crystal  space group  method  Wulff-shape surface energy Σγ_hkl A_hkl/ΣA_hkl [J/m2]  largest {hkl} Wulff area fraction [%]  degree of flatness of the equilibrium particle shape  elongation of the Wulff polyhedron  equilibrium morphology sphericity  nanoparticle formation energy (size 5 nm) [eV atom⁻¹]
Li7Nb9O18  Cm  r2SCAN  0.74  70  4.38  1  0.64  -2.500
monoclinic KYHfTiO6  P2_1/c  r2SCAN+rVV10  0.65  68  3.59  1.16  0.66  -3.396